When Cu2ZnBr4 (P-42m) (at 1.5 GPa) is calculated with AM05, the lowest optical phonon frequency at Γ (imaginary shown as negative) is 41.14 1/cm. When PtWTa₆ (No. 139) is calculated with MACE-MPA-0 (machine-learned potential), the lowest optical phonon frequency at Γ (imaginary shown as negative) is 87.38 1/cm.